Simulation summary

Q: What does r2SCAN+U give for NiWO(PO4)2 in Pnma?
A: The Ni local moment is 1.71 Bohr magnetons.